Computed values

Calculations on a free-standing 2D crystal of Mo₃S₄Se₄Ta in Pm (2-layer slab) with r²SCAN+D3(BJ) (remark: doubtful) yield a vacuum work function of 5.58 eV.

Calculations on the (110) surface of Pd9Te4 in P21/c with r2SCAN yield a vacuum work function of 4.75 eV.

With r2SCAN, we obtain for AlCuRhSc(110) in F4̄3m (film thickness 8.7 Å) a vacuum work function of 3.97 eV.

With r2SCAN, we obtain for N₄Sc₃Ti(201) in Cmmm a vacuum work function of 2.49 eV.

Calculations on S₂Zr₉(001) in I4₁/amd (outermost layer 2 Zr, subsurface 4 S) with r2SCAN yield a vacuum work function of 3.52 eV.

With r2SCAN, we obtain for AgO₄PdRh(110) in Imma (outermost layer 2 O, subsurface PdRh) a vacuum work function of 5.47 eV.

Calculations on the (11-20) surface of IrAg2CuAl4 in P3m1 (6.3 Å film) with PBEsol (remark: doubtful: the cells may differ in a second way, such as a distortion that only some of them made, so their differences needn't come from the stated change) yield a vacuum work function of 4.64 eV.

With r2SCAN, we obtain for Fe₃ScSi₂(112̄1) in P6/mmm a vacuum work function of 4.07 eV.

With r2SCAN, we obtain for the (105) surface of YTi2Ir2 in I4/mmm a vacuum work function of 3.48 eV.

With r2SCAN, we obtain for the (11-24) surface of HfBeB in P63/mmc a vacuum work function of 4.09 eV.

With r²SCAN+rVV10, we obtain for AgInSe₂(0001) in P3m1 (outermost layer Se, subsurface In) a vacuum work function of 4.77 eV.

With HISS, we obtain for the (100) surface of PtPdZn4 in C2/m (12.2 Å film) (remark: doubtful) a vacuum work function of 3.86 eV.

Calculations on La₂NiRh₂(110) in Cmce (outermost layer Ni, subsurface LaRh) with r2SCAN yield a vacuum work function of 3.19 eV.

With r2SCAN, we obtain for Al₂Pt₈Rh(001) in C2/m (film thickness 5.9 Å) a vacuum work function of 4.83 eV.

Calculations on Ag₂F₈Sb(010) in C2/m (film thickness 7.7 Å) with PBEsol yield a vacuum work function of 7.19 eV.

With r²SCAN+rVV10, we obtain for AlGe₂La₂(010) in Immm a vacuum work function of 3.78 eV.

Calculations on the (010) surface of ε-Cu3Sn in Pmmn with r2SCAN yield a vacuum work function of 4.66 eV.

With r2SCAN, we obtain for the (30-31) surface of V3Se4 in P63/m a vacuum work function of 4.94 eV.

With r2SCAN, we obtain for PdZn₃(100) in I4/mmm (film thickness 3.7 Å) a vacuum work function of 4.30 eV.

Calculations on a neutral V(Se) center in a sheet of SeSnTeZn (36-atom supercell) with PBEsol (remark: doubtful) yield a vacuum work function of 4.64 eV.

Calculations on Al₃Pd(110) in Cmcm with PBEsol yield a vacuum work function of 4.15 eV.

With r2SCAN, we obtain for ordered Ba₀.₇₅Sr₀.₀₅Ca₀.₂(115) in P4/mmm (outermost layer Ba₁₅SrCa₄, subsurface Ba₁₅SrCa₄) a vacuum work function of 2.50 eV.

Calculations on Au₂LaSi₂(001) in I4/mmm (outermost layer half a layer of La, subsurface Si) with r2SCAN yield a vacuum work function of 2.80 eV.

Calculations on Cr₂Mn(101̄1) in P3̄m1 (film thickness 9.9 Å) with r²SCAN+rVV10 yield a vacuum work function of 4.08 eV.